Simulation summary

Q: What does r²SCAN give for the O 1s core level of wolframite-type ScNbO4 (P2/c) (reference: IrO2, in space group 136)?
A: The binding energy from the valence band top is 527.60 eV, the binding energy shift is -2.40 eV, the initial state part of the shift is -3.73 eV and the screening part of the shift is 1.34 eV.

Q: What does r2SCAN+U give for kieserite-type NiSeO$_4$·H$_2$O?
A: The highest phonon frequency is 3313 cm-1, the highest longitudinal phonon frequency at gamma is 3311 cm-1, the mean phonon frequency is 696 cm-1, the Debye temperature of the mean phonon frequency is 1336 K, the widest phonon gap is 1577 cm-1 and the zero point energy is 129.5 meV/atom.

Q: What does r²SCAN give for Sc3MnPd2 (Pmmm)?
A: The states at the Fermi level is 0.68 per eV per atom.

Q: What does PBEsol give for W$_3$Ti$_2$CN$_4$ (P3m1, No. 156)?
A: The elastic constant C33 is 807.9 GPa, the elastic constant C44 is 194.2 GPa, the Poisson's ratio (Hill average) is 0.231, the longitudinal speed of sound in a polycrystal is 7.386 km/s, the transverse speed of sound in a polycrystal is 4.370 km/s and the elastic Debye temperature is 671.9 K.

Task: estimate the HSE06 result for InAg$_2$BS$_4$ (I-4, No. 82).
Answer: calculated band gap 2.2 eV

Q: What does r²SCAN give for Au$_4$MnMg (P4/mmm, No. 123)?
A: The elastic constant (C11) is 121 GPa, the elastic constant (C12) is 115 GPa, the elastic constant (C13) is 104 GPa, the elastic constant (C33) is 192 GPa, the elastic constant (C44) is 49.4 GPa and the elastic constant (C66) is 67.1 GPa.

Task: estimate the AFQMC on cohesion (with the RPA's size correction) result for AlSi3C3N (P3m1).
Answer: cohesive energy by AFQMC 6.28 eV per atom and share of the cohesive energy that comes from correlation 31 %

Q: What does r2SCAN+rVV10 give for amorphous tantalum titanium niobium silicon oxide (Ta$_{0.53}$Ti$_{0.28}$Nb$_{0.11}$Si$_{0.08}$O$_{2.32}$) (remark: a learned potential made the glass)?
A: The density is 6.03 g/cm³.